DFT-r2SCAN run on Tl3(SeO4)F (P-43m) finished: average atomic basin volume of thallium from Bader analysis = 30.3 Å^3, average atomic basin volume of selenium from Bader analysis = 8.8 Å^3, average atomic basin volume of oxygen from Bader analysis = 17.2 Å^3, average atomic basin volume of fluorine from Bader analysis = 15.6 Å^3
DFT-r2SCAN run on Ru2RhPt6 (C2/m) finished: average atomic basin volume of ruthenium from Bader analysis = 13.2 Å^3, average atomic basin volume of rhodium from Bader analysis = 13.8 Å^3, average atomic basin volume of platinum from Bader analysis = 15.4 Å^3
DFT-r2SCAN run on LaMg9Al3 (C2/m) finished: average atomic basin volume of lanthanum from Bader analysis = 28.7 Å^3, average atomic basin volume of magnesium from Bader analysis = 11.2 Å^3, average atomic basin volume of aluminum from Bader analysis = 49.9 Å^3
r²SCAN+rVV10 run on Cs3La2CeS6 (C2/m) finished: average atomic basin volume of cesium from Bader analysis = 37.6 Å^3, average atomic basin volume of lanthanum from Bader analysis = 21.7 Å^3, average atomic basin volume of cerium from Bader analysis = 20.9 Å^3, average atomic basin volume of sulfur from Bader analysis = 34.6 Å^3
DFT-r2SCAN run on SrRh2Cu3 (Cmcm) finished: average atomic basin volume of strontium from Bader analysis = 19.2 Å^3, average atomic basin volume of rhodium from Bader analysis = 20.0 Å^3, average atomic basin volume of copper from Bader analysis = 15.2 Å^3
r²SCAN+rVV10 run on La5PdSe8 (I-4) finished: average atomic basin volume of lanthanum from Bader analysis = 21.3 Å^3, average atomic basin volume of palladium from Bader analysis = 21.0 Å^3, average atomic basin volume of selenium from Bader analysis = 29.6 Å^3
r²SCAN+rVV10 run on Rb2SeCl6 (Fm-3m) finished: average atomic basin volume of rubidium from Bader analysis = 26.8 Å^3, average atomic basin volume of selenium from Bader analysis = 13.3 Å^3, average atomic basin volume of chlorine from Bader analysis = 29.5 Å^3
r²SCAN+rVV10 run on Rb6Au2OCl2 (C2/m) finished: average atomic basin volume of rubidium from Bader analysis = 29.0 Å^3, average atomic basin volume of gold from Bader analysis = 51.7 Å^3, average atomic basin volume of oxygen from Bader analysis = 22.2 Å^3, average atomic basin volume of chlorine from Bader analysis = 38.3 Å^3